r2SCAN+U predicts that monoclinic Ca2MnSbO6 [P2_1/m] (T = 600 K) has a lattice thermal conductivity κL of an individual 100 nm crystallite along the a axis of 2.1 W m⁻¹ K⁻¹, a lattice thermal conductivity κL of an individual 100 nm crystallite along the b axis of 2.8 W m⁻¹ K⁻¹ and a lattice contribution to the thermal conductivity along c within one grain of size 100 nm of 2.1 W m⁻¹ K⁻¹. r2SCAN+rVV10 predicts that orthorhombic CsLaCdTe3 [Cmcm] (T = 300 K) has a lattice thermal conductivity κL of an individual 100 nm crystallite along the a axis of 1.1 W m⁻¹ K⁻¹, a lattice thermal conductivity κL of an individual 100 nm crystallite along the b axis of 0.31 W m⁻¹ K⁻¹ and a lattice contribution to the thermal conductivity along c within one grain of size 100 nm of 0.73 W m⁻¹ K⁻¹. r2SCAN+U predicts that tetragonal NiFeTeO6 [P4_2nm] (T = 300 K) has a lattice thermal conductivity κL of an individual 100 nm crystallite along the a axis of 8.2 W m⁻¹ K⁻¹, a lattice thermal conductivity κL of an individual 100 nm crystallite along the b axis of 8.2 W m⁻¹ K⁻¹ and a lattice contribution to the thermal conductivity along c within one grain of size 100 nm of 8.9 W m⁻¹ K⁻¹. DFT-r2SCAN gives rhombohedral Mg2PSe [R3m] (T = 300 K) a lattice thermal conductivity κL of an individual 100 nm crystallite along the a axis of 2.4 W m⁻¹ K⁻¹, a lattice thermal conductivity κL of an individual 100 nm crystallite along the b axis of 2.4 W m⁻¹ K⁻¹ and a lattice contribution to the thermal conductivity along c within one grain of size 100 nm of 1.4 W m⁻¹ K⁻¹. r2SCAN+U predicts that MnFe2F6 [P42/mnm] (at 300 K) has a lattice thermal conductivity κL of an individual 100 nm crystallite along the a axis of 4.8 W m⁻¹ K⁻¹, a lattice thermal conductivity κL of an individual 100 nm crystallite along the b axis of 4.8 W m⁻¹ K⁻¹ and a lattice contribution to the thermal conductivity along c within one grain of size 100 nm of 6.5 W m⁻¹ K⁻¹. r2SCAN+U gives tetragonal spinel CoMn2O4 (T = 300 K) a lattice thermal conductivity κL of an individual 100 nm crystallite along the a axis of 12 W m⁻¹ K⁻¹, a lattice thermal conductivity κL of an individual 100 nm crystallite along the b axis of 12 W m⁻¹ K⁻¹ and a lattice contribution to the thermal conductivity along c within one grain of size 100 nm of 6.0 W m⁻¹ K⁻¹. DFT-r2SCAN predicts that trigonal Th2N2S [P-3m1] (T = 300 K) has a lattice thermal conductivity κL of an individual 100 nm crystallite along the a axis of 11 W m⁻¹ K⁻¹, a lattice thermal conductivity κL of an individual 100 nm crystallite along the b axis of 11 W m⁻¹ K⁻¹ and a lattice contribution to the thermal conductivity along c within one grain of size 100 nm of 3.8 W m⁻¹ K⁻¹. DFT-r2SCAN gives monoclinic BeAs2 [P2_1/c] (T = 300 K) a lattice thermal conductivity κL of an individual 100 nm crystallite along the a axis of 7.3 W m⁻¹ K⁻¹, a lattice thermal conductivity κL of an individual 100 nm crystallite along the b axis of 10 W m⁻¹ K⁻¹ and a lattice contribution to the thermal conductivity along c within one grain of size 100 nm of 18 W m⁻¹ K⁻¹. r2SCAN+rVV10 predicts that rhombohedral K4Y3SbSe8 [R-3m] (T = 600 K) has a lattice thermal conductivity κL of an individual 100 nm crystallite along the a axis of 1.5 W m⁻¹ K⁻¹, a lattice thermal conductivity κL of an individual 100 nm crystallite along the b axis of 1.5 W m⁻¹ K⁻¹ and a lattice contribution to the thermal conductivity along c within one grain of size 100 nm of 0.90 W m⁻¹ K⁻¹. r2SCAN+rVV10 predicts that rhombohedral KGdS2 [R-3m] (T = 300 K) has a lattice thermal conductivity κL of an individual 100 nm crystallite along the a axis of 4.5 W m⁻¹ K⁻¹, a lattice thermal conductivity κL of an individual 100 nm crystallite along the b axis of 4.5 W m⁻¹ K⁻¹ and a lattice contribution to the thermal conductivity along c within one grain of size 100 nm of 1.6 W m⁻¹ K⁻¹. r2SCAN+U gives triclinic CoMnV4O12 [P1] (T = 300 K) a lattice thermal conductivity κL of an individual 100 nm crystallite along the a axis of 3.1 W m⁻¹ K⁻¹, a lattice thermal conductivity κL of an individual 100 nm crystallite along the b axis of 1.8 W m⁻¹ K⁻¹ and a lattice contribution to the thermal conductivity along c within one grain of size 100 nm of 1.8 W m⁻¹ K⁻¹. DFT-r2SCAN gives monoclinic CsV3O8 [P2_1/m] (T = 300 K) a lattice thermal conductivity κL of an individual 100 nm crystallite along the a axis of 1.9 W m⁻¹ K⁻¹, a lattice thermal conductivity κL of an individual 100 nm crystallite along the b axis of 1.8 W m⁻¹ K⁻¹ and a lattice contribution to the thermal conductivity along c within one grain of size 100 nm of 0.66 W m⁻¹ K⁻¹. DFT-r2SCAN gives orthorhombic ZnGaON [Pmc2_1] (T = 600 K) a lattice thermal conductivity κL of an individual 100 nm crystallite along the a axis of 10 W m⁻¹ K⁻¹, a lattice thermal conductivity κL of an individual 100 nm crystallite along the b axis of 7.7 W m⁻¹ K⁻¹ and a lattice contribution to the thermal conductivity along c within one grain of size 100 nm of 8.4 W m⁻¹ K⁻¹. DFT-r2SCAN gives A-type Eu2O3 [P-3m1] (at 600 K) a lattice thermal conductivity κL of an individual 100 nm crystallite along the a axis of 2.7 W m⁻¹ K⁻¹, a lattice thermal conductivity κL of an individual 100 nm crystallite along the b axis of 2.7 W m⁻¹ K⁻¹ and a lattice contribution to the thermal conductivity along c within one grain of size 100 nm of 2.6 W m⁻¹ K⁻¹. DFT-r2SCAN predicts that Ba7Ti2Ta4O21 [R-3m] (at 300 K) has a lattice thermal conductivity κL of an individual 100 nm crystallite along the a axis of 3.0 W m⁻¹ K⁻¹, a lattice thermal conductivity κL of an individual 100 nm crystallite along the b axis of 3.0 W m⁻¹ K⁻¹ and a lattice contribution to the thermal conductivity along c within one grain of size 100 nm of 1.8 W m⁻¹ K⁻¹. DFT-r2SCAN predicts that beta-NaGaO2 (T = 600 K) has a lattice thermal conductivity κL of an individual 100 nm crystallite along the a axis of 3.1 W m⁻¹ K⁻¹, a lattice thermal conductivity κL of an individual 100 nm crystallite along the b axis of 3.8 W m⁻¹ K⁻¹ and a lattice contribution to the thermal conductivity along c within one grain of size 100 nm of 3.6 W m⁻¹ K⁻¹. r2SCAN+U predicts that monoclinic Mg(VO)2(PO4)2 [C2/m] (T = 300 K) has a lattice thermal conductivity κL of an individual 100 nm crystallite along the a axis of 4.5 W m⁻¹ K⁻¹, a lattice thermal conductivity κL of an individual 100 nm crystallite along the b axis of 6.9 W m⁻¹ K⁻¹ and a lattice contribution to the thermal conductivity along c within one grain of size 100 nm of 5.6 W m⁻¹ K⁻¹. DFT-r2SCAN predicts that rhombohedral Mg2ScTaO6 [R3] (T = 600 K) has a lattice thermal conductivity κL of an individual 100 nm crystallite along the a axis of 3.1 W m⁻¹ K⁻¹, a lattice thermal conductivity κL of an individual 100 nm crystallite along the b axis of 3.1 W m⁻¹ K⁻¹ and a lattice contribution to the thermal conductivity along c within one grain of size 100 nm of 2.9 W m⁻¹ K⁻¹. DFT-r2SCAN predicts that Sr3Y(BO3)3 [R-3] (at 300 K) has a lattice thermal conductivity κL of an individual 100 nm crystallite along the a axis of 0.92 W m⁻¹ K⁻¹, a lattice thermal conductivity κL of an individual 100 nm crystallite along the b axis of 0.92 W m⁻¹ K⁻¹ and a lattice contribution to the thermal conductivity along c within one grain of size 100 nm of 1.2 W m⁻¹ K⁻¹. r2SCAN+U gives trigonal Na14Mn2O9 [P-3] (T = 300 K) a lattice thermal conductivity κL of an individual 100 nm crystallite along the a axis of 3.0 W m⁻¹ K⁻¹, a lattice thermal conductivity κL of an individual 100 nm crystallite along the b axis of 3.0 W m⁻¹ K⁻¹ and a lattice contribution to the thermal conductivity along c within one grain of size 100 nm of 2.9 W m⁻¹ K⁻¹. DFT-r2SCAN gives monoclinic BaAl2P2 [P2_1/c] (T = 300 K) a lattice thermal conductivity κL of an individual 100 nm crystallite along the a axis of 1.5 W m⁻¹ K⁻¹, a lattice thermal conductivity κL of an individual 100 nm crystallite along the b axis of 2.0 W m⁻¹ K⁻¹ and a lattice contribution to the thermal conductivity along c within one grain of size 100 nm of 2.1 W m⁻¹ K⁻¹. DFT-r2SCAN predicts that monoclinic Ca4O3F2 [C2/m] (T = 600 K) has a lattice thermal conductivity κL of an individual 100 nm crystallite along the a axis of 2.7 W m⁻¹ K⁻¹, a lattice thermal conductivity κL of an individual 100 nm crystallite along the b axis of 4.4 W m⁻¹ K⁻¹ and a lattice contribution to the thermal conductivity along c within one grain of size 100 nm of 2.8 W m⁻¹ K⁻¹. DFT-r2SCAN gives trigonal PdGeF6 [P-31c] (T = 600 K) a lattice thermal conductivity κL of an individual 100 nm crystallite along the a axis of 2.2 W m⁻¹ K⁻¹, a lattice thermal conductivity κL of an individual 100 nm crystallite along the b axis of 2.2 W m⁻¹ K⁻¹ and a lattice contribution to the thermal conductivity along c within one grain of size 100 nm of 2.8 W m⁻¹ K⁻¹. DFT-r2SCAN predicts that monoclinic Sr2YBiO6 [P2_1/c] (T = 300 K) has a lattice thermal conductivity κL of an individual 100 nm crystallite along the a axis of 2.4 W m⁻¹ K⁻¹, a lattice thermal conductivity κL of an individual 100 nm crystallite along the b axis of 2.4 W m⁻¹ K⁻¹ and a lattice contribution to the thermal conductivity along c within one grain of size 100 nm of 2.5 W m⁻¹ K⁻¹. DFT-r2SCAN predicts that FeTeS [Pmn21] (at 300 K) has a lattice thermal conductivity κL of an individual 100 nm crystallite along the a axis of 11 W m⁻¹ K⁻¹, a lattice thermal conductivity κL of an individual 100 nm crystallite along the b axis of 6.4 W m⁻¹ K⁻¹ and a lattice contribution to the thermal conductivity along c within one grain of size 100 nm of 7.8 W m⁻¹ K⁻¹. DFT-r2SCAN gives rhombohedral YBiO3 [R3c] (T = 300 K) a lattice thermal conductivity κL of an individual 100 nm crystallite along the a axis of 2.5 W m⁻¹ K⁻¹, a lattice thermal conductivity κL of an individual 100 nm crystallite along the b axis of 2.5 W m⁻¹ K⁻¹ and a lattice contribution to the thermal conductivity along c within one grain of size 100 nm of 2.4 W m⁻¹ K⁻¹. DFT-r2SCAN gives orthorhombic ordered Mg2.5Zn0.5N2 [Pmmn] (T = 300 K) a lattice thermal conductivity κL of an individual 100 nm crystallite along the a axis of 4.6 W m⁻¹ K⁻¹, a lattice thermal conductivity κL of an individual 100 nm crystallite along the b axis of 4.6 W m⁻¹ K⁻¹ and a lattice contribution to the thermal conductivity along c within one grain of size 100 nm of 4.2 W m⁻¹ K⁻¹. r2SCAN+U predicts that alpha-Ni2P2O7 [P2_1/c] (T = 300 K) has a lattice thermal conductivity κL of an individual 100 nm crystallite along the a axis of 4.1 W m⁻¹ K⁻¹, a lattice thermal conductivity κL of an individual 100 nm crystallite along the b axis of 3.3 W m⁻¹ K⁻¹ and a lattice contribution to the thermal conductivity along c within one grain of size 100 nm of 3.7 W m⁻¹ K⁻¹. DFT-r2SCAN predicts that IrPTe [Pbca] (at 600 K) has a lattice thermal conductivity κL of an individual 100 nm crystallite along the a axis of 7.9 W m⁻¹ K⁻¹, a lattice thermal conductivity κL of an individual 100 nm crystallite along the b axis of 8.2 W m⁻¹ K⁻¹ and a lattice contribution to the thermal conductivity along c within one grain of size 100 nm of 5.2 W m⁻¹ K⁻¹. DFT-r2SCAN predicts that Ba2Bi2O7 [Imma] (at 600 K) has a lattice thermal conductivity κL of an individual 100 nm crystallite along the a axis of 1.4 W m⁻¹ K⁻¹, a lattice thermal conductivity κL of an individual 100 nm crystallite along the b axis of 1.5 W m⁻¹ K⁻¹ and a lattice contribution to the thermal conductivity along c within one grain of size 100 nm of 1.2 W m⁻¹ K⁻¹. DFT-r2SCAN predicts that monoclinic Fe3Ga4 [C2/m] (T = 300 K) (remark: metallic, and in good metals electrons carry most of the heat; the lattice part leaves out scattering by electrons, so may be too high) has a lattice thermal conductivity κL of an individual 100 nm crystallite along the a axis of 1.8 W m⁻¹ K⁻¹, a lattice thermal conductivity κL of an individual 100 nm crystallite along the b axis of 1.6 W m⁻¹ K⁻¹ and a lattice contribution to the thermal conductivity along c within one grain of size 100 nm of 1.9 W m⁻¹ K⁻¹. DFT-r2SCAN gives rhombohedral ZnMn3Cr8S16 [R3m] (T = 300 K) a lattice thermal conductivity κL of an individual 100 nm crystallite along the a axis of 6.7 W m⁻¹ K⁻¹, a lattice thermal conductivity κL of an individual 100 nm crystallite along the b axis of 6.7 W m⁻¹ K⁻¹ and a lattice contribution to the thermal conductivity along c within one grain of size 100 nm of 6.9 W m⁻¹ K⁻¹.